DFT results

## Ba3(AsO4)2 [R-3m]
DFT-HSE06 results
negative of the reaction energy for CO₂ uptake: 0.85 eV per molecule